We ran HSE06 on Cd5Se3Te2 (space group Imm2) and found that its cell volume V (20 atoms) is 627.7 Å³ and its volume per atom is 31.38 Å³.
When AgZrS2 (space group R3m) is calculated with PBE, the unit cell volume (hexagonal axes, Z = 3) is 235.5 Å³ and the volume per atom is 19.63 Å³.
We ran r2SCAN on PbAl2ZrO6 (space group P4/mmm) and found that its volume of the unit cell is 101.7 Å³ and its number of atoms in the cell is 10.
We ran r²SCAN+D3(BJ)-ATM on ScAgTe2 (space group P-42_1m) and found that its cell volume (Z = 2) is 211.4 Å³.